## RbKH2S2O6 (P1), +1.5% uniaxial strain along [001]
PBEsol results
conduction-band effective mass: 1.41 mₑ